Compound, Symmetry, Case, experiment, Method, Result
monoclinic HfZrO2S2, P21, -, -, r2SCAN+rVV10, density ρ 6.61 g cm⁻³; energy relative to competing phases 0 meV atom⁻¹; atomisation energy per atom 6.94 eV/atom
tetragonal La2Y4PdAg2, I4/mmm, spin-unpolarized, -, r2SCAN meta-GGA, density ρ 6.45 g cm⁻³; atomisation energy per atom 4.11 eV/atom; electronic DOS g(E_F) 1.088 per eV per atom
hexagonal CsCdAs, P-6m2, -, -, r2SCAN meta-GGA, density ρ 5.04 g cm⁻³; energy relative to competing phases 22 meV atom⁻¹; atomisation energy per atom 2.07 eV/atom
orthorhombic Li4BeN2, Pnnm, -, -, DFT (PBE), density ρ 1.66 g cm⁻³; energy relative to competing phases 55 meV atom⁻¹; atomisation energy per atom 3.50 eV/atom
LaBi2O4I, P4/mmm, -, -, r2SCAN+D4, density ρ 8.00 g cm⁻³; energy relative to competing phases -70 meV atom⁻¹
rhombohedral Fe3Ni3Si2, R3m, -, -, r2SCAN meta-GGA, density ρ 7.50 g cm⁻³; energy relative to competing phases 49 meV atom⁻¹; atomisation energy per atom 4.97 eV/atom; electronic DOS g(E_F) 0.43 per eV per atom
orthorhombic SeOBr2, P212121, -, "SeOBr2 (monoclinic, P21): density 3.5 g/cm³", r2SCAN+D4, density ρ 3.90 g cm⁻³; energy relative to competing phases 35 meV atom⁻¹
tetragonal Ba2BiO4, I4/mmm, -, -, r2SCAN meta-GGA, density ρ 7.08 g cm⁻³; energy relative to competing phases 8 meV atom⁻¹; atomisation energy per atom 4.76 eV/atom; electronic DOS g(E_F) 0.11 per eV per atom
trigonal Ce2AsO2, P-3m1, -, -, r2SCAN meta-GGA, density ρ 6.79 g cm⁻³; energy relative to competing phases -13 meV atom⁻¹; atomisation energy per atom 6.27 eV/atom; electronic DOS g(E_F) 1.08 per eV per atom
TiCrBeB3, Pbam, -, -, r2SCAN meta-GGA, density ρ 4.61 g cm⁻³; energy relative to competing phases 163 meV atom⁻¹; atomisation energy per atom 5.64 eV/atom; electronic DOS g(E_F) 0.31 per eV per atom
monoclinic Mn2O3, Cc, -, "Mn2O3 (cubic, Ia-3): density 5 g/cm³ (298 K)", r2SCAN+U, density ρ 5.06 g cm⁻³
orthorhombic MgGa2Si2O8, Cmce, -, -, r2SCAN meta-GGA, density ρ 4.56 g cm⁻³; energy relative to competing phases 75 meV atom⁻¹; atomisation energy per atom 5.64 eV/atom